DFT results

At the r²SCAN+rVV10 level, CuCoAuSe3 in Pca21 shows a conventional cell volume of 1253 Å³ and a number of atoms in the cell of 72.

According to LDA, rubidium lithium aluminum fluoride (Rb2LiAlF6) in Fm-3m has a conventional cell volume of 492.3 Å³ and a number of atoms in the cell of 40.

At the r²SCAN+D3(BJ) level, PoTe3Se8 in P2/m shows a conventional cell volume of 337.0 Å³, a number of atoms in the cell of 12 and a volume per atom of 28.08 Å³.

At the r²SCAN level, Pd6AuGe in P4/mmm shows a conventional cell volume of 121.2 Å³, a number of atoms in the cell of 8 and a volume per atom of 15.15 Å³.

According to rev-vdW-DF2, C2N4S2 in C2/m has a conventional cell volume of 251.0 Å³ and a number of atoms in the cell of 16.

According to EAM (force field), L11 PtAg in R-3m has a conventional cell volume (hexagonal axes) of 91.87 Å³, a number of formula units Z of 3 and a volume per atom of 15.31 Å³.

At the r²SCAN level, strontium gold gallium germanide (Sr2AuGa3Ge4) in P-4m2 shows a conventional cell volume (Z = 1) of 216.2 Å³.

According to r²SCAN, Na3TaSe3S in Cm has a conventional cell volume of 496.3 Å³ and a number of formula units Z of 2.

According to MACE-MPA-0+D3(BJ) (machine-learned potential), Ga3AlBAs5 in Imm2 has a conventional cell volume (20 atoms) of 418.4 Å³ and a volume per atom of 20.92 Å³.

At the rigid-ion Morse (force field) level, magnesium metasilicate in Cm (remark: doubtful: it relaxed to a cell whose proportions differ from the given one's by over 8%) shows a conventional cell volume of 202.0 Å³ and a number of formula units Z of 4.

At the Stillinger-Weber (force field) level, CdHg3S3Te in R3m shows a conventional cell volume (hexagonal axes, 24 atoms) of 648.6 Å³.

According to r²SCAN, rubidium thallium indium oxide (Rb2TlInO4) in P2/m has a conventional cell volume (Z = 1) of 129.2 Å³.